Computed values

DFT (r2SCAN) gives Al9IrSr [No. 194] an enthalpy of formation of -0.39 eV per atom.